Boltzmann equation in the hybrid HSE06, with Ge's mass set to 28.1 predicts that Ni2GeO4 (Fd-3m) (temperature: 300, mass of: Ge, mass: 28.1) has a HSE06-BTE average phonon linewidth normalized by frequency at 300 K with mass substitution on one element of 1.04 %, a coherence fraction κ_C/κ_L at 300 K (HSE06 phonon BTE, one element's mass changed) of 1.54 %, a Γ_4ph/Γ_total of heat-carrying modes (300 K, BTE, HSE06, modified mass for one element) of 3.3 % and a Λ_50% of κ_L accumulation (300 K, BTE, HSE06, one element's mass changed) of 166.7 nm.